With r²SCAN, we obtain for Cu1 Mg1 [R-3m] a Re(ε) at 633 nm of -17 and an Im(ε) at 633 nm of 13.